DFT results

tellurium substitution for phosphorus at the TiN(001)/InP(001) interface, 0.72·10¹⁴ at./cm² / DFT (r2SCAN) (remark: the Fermi level reaches a band edge; an idealized interface; this method failed its lab check on Si and Ge) / shift of the electron barrier (doped less clean): 0.21 eV
Al substituting for Si at the sevenfold-coordinated CoSi$_{2}$(001)/Si(001) interface, 0.84·10¹⁴ at./cm² / DFT (r2SCAN) (remark: another sort of site lies lower; an idealized interface; this method failed its lab check) / shift of the electron barrier (doped less clean): 0.02 eV
As in place of Si at the interface of MoSi2(001) on Si(110), 1.59×10¹⁴ per cm² / DFT (r2SCAN) (remark: a nearly equal site gives another shift; an idealized interface; this method failed its lab check) / shift of the electron barrier (doped less clean): -0.35 eV
Sn_Ge substitutional impurity at the NiGe(001)∥Ge(001) interface, 1.03·10¹⁴ at./cm² / hybrid DFT (HSE06) (remark: the Fermi level reaches a band edge; a coarse k-mesh; an idealized interface; the same calculation in r2SCAN failed its lab check) / shift of the electron barrier (doped less clean): 0.00 eV